DFT results

Calculations on the (001) face of orthorhombic GaGe2Pd8 in #71 (17.4-Å-thick slab) with r2SCAN meta-GGA yield a mean distance to the nearest neighbour of 2.543 Å, a distance between the film's outermost nuclei of 15.73 Å and a shortest distance between two atoms of 2.480 Å.

With HSE06 hybrid DFT, we obtain for a random alloy of AgIn0.25Al0.75Te2 in I-42d a calculated band gap with spin-orbit coupling of 1.59 eV and a calculated gap bowing of 0.46 eV.

Calculations on hexagonal ordered Ba0.4Ca0.6AlSi in #187 with r2SCAN meta-GGA yield an interband ε2 (0.5 eV) of 19, an interband ε2 (0.75 eV) of 11, an interband ε2 (1 eV) of 14, an interband ε2 (1.25 eV) of 12, an interband ε2 (1.5 eV) of 11 and an interband ε2 (2 eV) of 7.4.

Calculations on monoclinic C3H5ClN2O in #14 with r2SCAN+rVV10 yield an elastic constant (C44) of 10.9 GPa, an elastic constant (C55) of 11.9 GPa, an elastic constant (C66) of 8.0 GPa, an elastic constant (C15) of -1.9 GPa, an elastic constant (C25) of 1.7 GPa and an elastic constant (C35) of -9.0 GPa.

Calculations on hexagonal FeInO3 in #194 with PBEsol+DMFT at 600 K with no U on the anions yield a photon energy at which an insulator's absorption reaches 5 per μm by DMFT of 2.8 eV, an absorption coefficient at 633 nm by DMFT of 0.7 per μm, a reflectance at 633 nm by DMFT of 14 %, a gap of the paramagnet in DMFT's optics of 1.1 eV and a solar absorptance of a 200 nm film by DMFT of 17 %.

Calculations on tetragonal NiPt8 in #139 with r2SCAN meta-GGA yield a log moment slope with log volume of 1.42 and a hydrostatic bulk modulus of 243 GPa.

In the lab, BaTe (cubic, Fm-3m) shows a surface ionisation energy of 4.8 eV (298 K, photoelectric threshold). With r2SCAN+rVV10, we obtain for the (110) surface of rock-salt BaTe in Fm-3m (ending in BaTe over BaTe, from the bulk band edges) a surface ionization energy of 4.61 eV.

With r2SCAN+U, we obtain for orthorhombic Cu3F8Ti in #21 a nearest neighbours (Ti–F) of 1.87 Å and a nearest neighbours (Cu–F) of 1.94 Å.

With r2SCAN+rVV10, we obtain for orthorhombic BPt2 in #63 a volume of 12.6 Å³/atom.

Calculations on Y3ScSn2C in Immm with r2SCAN meta-GGA yield a permittivity at 633 nm (ε1) of 8.0 and a permittivity at 633 nm (ε2) of 20.

With r2SCAN meta-GGA, we obtain for the 119Sn Mössbauer spectrum of AgPdSn2F11 in C2/m an isomer shift against CaSnO3 or SnO2 (Sn) of -0.29 mm/s, a quadrupole splitting (Sn) of 0.97 mm/s, a field gradient Vzz (Sn) of -10.6 ×10²¹ V/m² and a field gradient's asymmetry (Sn) of 0.79.

Calculations on electrons as charge carriers in trigonal Ag2S6Sc2Ti in #162 with r2SCAN with spin–orbit coupling (remark: The undoped crystal's own electrons and holes change the coefficient by 10 μV/K or more up to 10¹⁸ per cm³ at 600 K and up to 10¹⁹ at 900 K, and the second set's often at heavier doping and lower temperature too. Those values, of which some even have their sign reversed, hang on the gap, and on giving electrons and holes the same relaxation time. r2SCAN usually makes a gap too narrow. HSE06 gives these bands a gap of 1.23 eV) yield a Seebeck coefficient at 600 K (doping 1e+18 per cm³) of -544 μV/K, a Seebeck coefficient at 600 K (doping 1e+19 per cm³) of -469 μV/K, a Seebeck coefficient at 600 K (doping 1e+20 per cm³) of -276 μV/K and a Seebeck coefficient at 600 K (doping 1e+21 per cm³) of -112 μV/K.

With DFT (PBEsol), we obtain for orthorhombic ordered ZnS0.25Se0.25Te0.5 in #38 a hole mass (harmonic mean over directions) of 0.207 m_e, a shear modulus (Hill average) of 26.89 GPa, a Young's modulus (Hill average) of 70.02 GPa, a Poisson's ratio (Hill average) of 0.302 and a longitudinal speed of sound in a polycrystal of 4.194 km/s.

Calculations on ZrPd8 in I4/mmm with DFT (PBEsol) yield a bulk modulus of 198 GPa.

With r2SCAN+rVV10, we obtain for BaAu2SnS4 in C2221 an elastic constant (C11) of 89.4 GPa, an elastic constant (C12) of 34.5 GPa, an elastic constant (C13) of 36.4 GPa, an elastic constant (C22) of 46.2 GPa, an elastic constant (C23) of 22.5 GPa and an elastic constant (C33) of 46.5 GPa.

Calculations on orthorhombic C2HfN2V3 in #47 with PET-MAD-S 1.6 (machine-learned potential) yield a bulk modulus of 253 GPa.

With r2SCAN meta-GGA, we obtain for tetragonal Ru3Zr5 in #123 (-0.75% uniaxial strain parallel to [110]) a mean transverse strain of 0.267 %.

With r2SCAN+U, we obtain for tetragonal Mg14MnNiO16 in #123 (300 K) a lattice thermal conductivity (a) of 27 W/(m K), a lattice thermal conductivity (b) of 27 W/(m K) and a lattice thermal conductivity (c) of 28 W/(m K).

With r2SCAN meta-GGA, we obtain for trigonal AgPdS4V2 in #164 a magnetic moment of 0.00 μB/atom.

With r2SCAN with spin–orbit coupling, we obtain for tetragonal Co4Fe3Ga in #123 a spin magnetisation of 1.90 T.

Calculations on triclinic CaF6Fe in #2 with r2SCAN+U yield a site moments (Fe) of 3.29 μB.

Experimentally, FHOZn (Pna21) has an optical gap of 3.6 eV (298 K, direct transition assumed in Tauc analysis, UV-Vis Tauc plot). With evGW0@r2SCAN, we obtain for orthorhombic FHOZn in #31 a calculated band gap of 6.15 eV.

Calculations on V3SnC in Cmcm with r2SCAN meta-GGA yield a nearest neighbours (V–C) of 2.02 Å and a nearest neighbours (V–Sn) of 2.77 Å.

Calculations on orthorhombic Ba2Si2O5(OH)2·H2O in #43 with r2SCAN meta-GGA yield an electron mass (along b) of 0.47 m_e, an electron mass (along c) of 0.47 m_e and an electron mass (along a) of 0.48 m_e.